DFT results

[r2SCAN] TlCrO₂ (space group R3̄m): net spin moment = 0.70 μ_B/atom
[r2SCAN] Ba2CuTaO6 (space group Fm-3m): net spin moment = 0.00 μ_B/atom
[PBE] LiBa₃Bi₂ (space group I4/mmm): net spin moment = 0.00 μ_B/atom
[PBE] Gd2Mg2PdAg3 (space group Pn-3m): net spin moment = 0.00 μ_B/atom
[r2SCAN] Ta₂Ru₆B (space group Fm3̄m): net spin moment = 0.00 μ_B/atom
[r2SCAN] ZrCuAl (space group R3̄m): net spin moment = 0.32 μ_B/atom
[optB86b-vdW] Au2BrF (space group Cmm2): net spin moment = 0.00 μ_B/atom
[r2SCAN+rVV10] Sc₂MoO₆ (space group C2): net spin moment = 0.00 μ_B/atom
[r2SCAN] KAsO2 (space group Pbcm): net spin moment = 0.00 μ_B/atom
[r2SCAN+rVV10] magnesium metaborate (space group P1̄): net spin moment = 0.00 μ_B/atom
[HSEsol] Zr4I5Br3 (space group Pm): net spin moment = 0.00 μ_B/atom
[r2SCAN] CoRh2Zn (space group Fm-3m): net spin moment = 0.96 μ_B/atom